Computed values

At the r2SCAN meta-GGA level, K8(H6TeO6)(P8O24)·2H2O (P-1) shows an electron mass (at 2° from a) of 1.9 m_e, an electron mass (at 14° from the normal to the ac plane) of 4.0 m_e and an electron mass (at 8° from the normal to the ab plane) of 5.8 m_e.